GaMnHf (I4mm, tetragonal) was studied in r²SCAN, where its volume of the unit cell equals 91.76 Å³ and its number of formula units Z equals 2.

Within SOGGA, BaMgAu2Zn2 (C2/m) is found to have a cell volume V (Z = 2) of 259.6 Å³.